DFT results

Pd6Ag5As (space group Immm) was studied in r2SCAN, where its reflectance (450 nm) equals 51 %, its reflectance (550 nm) equals 58 %, its reflectance (633 nm) equals 62 % and its reflectance (650 nm) equals 63 %. Within r2SCAN, La3Ni2Cu2Ge2Si2 (space group Immm) is found to have a reflectance (450 nm) of 43 %, a reflectance (550 nm) of 44 %, a reflectance (633 nm) of 44 % and a reflectance (650 nm) of 45 %. Zr2Pd5Pt5 (space group C2/m) was studied in r2SCAN, where its reflectance (450 nm) equals 57 %, its reflectance (550 nm) equals 58 %, its reflectance (633 nm) equals 58 % and its reflectance (650 nm) equals 58 %. Within r2SCAN, CaAu2GaAl (space group P4/nmm) is found to have a reflectance (450 nm) of 69 %, a reflectance (550 nm) of 74 %, a reflectance (633 nm) of 77 % and a reflectance (650 nm) of 76 %. Within r2SCAN, ScCu2Zn10 (space group Fmmm) is found to have a reflectance (450 nm) of 59 %, a reflectance (550 nm) of 56 %, a reflectance (633 nm) of 59 % and a reflectance (650 nm) of 61 %. Within r2SCAN, Rh3S8 (space group R-3) is found to have a reflectance (450 nm) of 44 %, a reflectance (550 nm) of 41 %, a reflectance (633 nm) of 46 % and a reflectance (650 nm) of 47 %. Within r2SCAN, Cu6AuZn5 (space group Immm) is found to have a reflectance (450 nm) of 46 %, a reflectance (550 nm) of 80 %, a reflectance (633 nm) of 93 % and a reflectance (650 nm) of 93 %. Within r2SCAN, ScPdCuIn (space group F-43m) is found to have a reflectance (450 nm) of 29 %, a reflectance (550 nm) of 39 %, a reflectance (633 nm) of 64 % and a reflectance (650 nm) of 67 %.